Simulation summary

When Li<sub>3</sub>AgF<sub>6</sub> (R3, no. 146) is calculated with r²SCAN, the cell volume (hexagonal axes) is 309.4 Å³ and the number of atoms in the cell is 30.